First-principles data

Hf2Fe2Ge2C in C2/m by r2SCAN → unit cell volume (Z = 2) 201.9 Å³